Simulation summary

Task: estimate the r2SCAN+rVV10 with HSE06 band edges result for P3121 Te(10-10) on Fddd Sc2Se3(111).
Answer: band offset VBM(Te) − VBM(Sc2Se3) 0.836 eV and band offset CBM(Te) − CBM(Sc2Se3) -0.00125 eV